Simulation summary

orthorhombic Ti2Cu2SiP (Pmc21) / PBEsol with the coupling to phonons / Sommerfeld coefficient γ 8.78 mJ/(mol K²)
rhombohedral calcium titanium trioxide (CaTiO3) (R-3) / PBE0 / theoretical smallest direct gap 6.129 eV; vs experimental value: CaTiO3 (orthorhombic perovskite, Pnma): smallest direct gap = 3.5 eV (Gamma-Gamma, approximate)
KMn2Se3 (C2/m) / r²SCAN+rVV10 / formation energy -0.96 eV/atom
AlNbO4 (P2/c) / HSE06 / theoretical least direct gap 4.90 eV
Mn3Fe2O2F8 (Pnnm) / r²SCAN+U / largest altermagnetic splitting 0.00 eV / mean altermagnetic splitting 0.000 eV / lead of the best altermagnetic order over the best other 4.2 meV per magnetic atom
tetragonal TlCu2Se2 (I4/mmm) / PBEsol / logarithmic mean energy of the phonons that couple 9.3 meV / product of λ and the phonons' mean square energy 52 meV²
KCaH3 (Pm-3m) / r²SCAN / formation energy -0.48 eV/atom
orthorhombic V2TeSeI2 (Imm2) / r²SCAN+rVV10 / net magnetic moment 0.67 μB/atom
orthorhombic Ba2CdS3 (Pnma) / r²SCAN / theoretical least direct gap 2.64 eV
orthorhombic Sn3ZnO4 (Pmm2), nanosheet, 2 layers / SevenNet-l3i5+D3(BJ) (machine-learned potential) / cleavage energy 0.41 J/m2
monoclinic ThNb2O6 (C2/m) / r²SCAN / formation energy -3.17 eV/atom
Zn2STe (P3m1) / PBEsol (remark: doubtful: the gap is so narrow that the bands may be inverted) / hole mass (harmonic mean over directions) 0.217 m_e
rhombohedral diantimony tritelluride (Sb2Te3) (R-3m), nanosheet, 3 layers / PBE+D3(BJ) / cleavage energy 0.50 J/m2
Li3NdBi2 (P-3m1) / PBEsol / rise of pressure for each kelvin at fixed volume and 300 K by PBEsol 2.51 MPa/K / adiabatic warming under pressure at 300 K by PBEsol 11.3 K/GPa
Cu2SiTe3 (Cc) / r²SCAN+rVV10 / volume 25.6 Å³/atom
hexagonal CrMnP (P-62m) / r²SCAN / volume 13.1 Å³/atom
rhombohedral InAlO3 (R3) / PBEsol / bulk modulus 163 GPa
tetragonal ZnSnO2 (P4mm) / HSE06@PBE / theoretical smallest direct gap 2.574 eV
rhombohedral Ba3Mg2Au2Te2 (R-3m) / r²SCAN+rVV10 / least plasma energy over polarisations 0.17 eV / share of sunlight that a flat surface absorbs 56 %
rhombohedral Li4MgNi3O8 (R-3m) / r²SCANh / density 4.48 g/cm³
rhombohedral NaGdSe2 (R-3m) / PBE / density 5.27 g/cm³ / energy above competing phases -125 meV/atom / cohesive energy 4.22 eV/atom
Pb2SnSSe2 (I4mm) / PBEsol / volume 26.8 Å³/atom
RaHfSeS2 (I4/mcm) / r²SCAN+rVV10 / density 7.01 g/cm³ / energy above competing phases 11 meV/atom / cohesive energy 5.49 eV/atom
vacancy-ordered double perovskite dipotassium hexabromoplatinate (Fm-3m), at 2 GPa / HSE06 / theoretical band gap 1.87 eV
fluorite-type niobium dihydride / PET-OMat-S (machine-learned potential) (remark: without LO-TO splitting) / highest zone-center phonon frequency 1282 cm-1
rhombohedral Hg2In4SeS7 (R3m) / r²SCAN / theoretical band gap 0.74 eV
tetragonal ordered Cd0.5Hg0.5S (P-4m2), -2.25% biaxial strain in the (001) plane, other dimensions held / PBE / energy relative to the unstrained cell 10.23 meV/atom / mean in-plane stress, positive in tension -2.751 GPa
tetragonal HfRuPtSi2 (I-4m2) / PBEsol / formation energy -0.83 eV/atom
Ge3SiO8 (P2/m) / LDA / hole mass (harmonic mean over directions) 1.251 m_e
trigonal SrLa2Pb2As4 (P-3m1) / r²SCAN with spin-orbit coupling / inversion energy by r2SCAN (negative if inverted) -0.10 eV
monoclinic Dy4TiS6 (C2/m) / r²SCAN, for the best-conducting or the mean polarisation (remark: above a zero of ε1 at 0.80 eV that is too damped to count) / energy of the lowest plasmon for the best-conducting or the mean polarisation 2.23 eV
cubic U4Os7Ge6 (Im-3m) / PBE / density 15.58 g/cm³ / energy above competing phases -116 meV/atom / cohesive energy 6.60 eV/atom / states at Fermi level 1.37 per eV per atom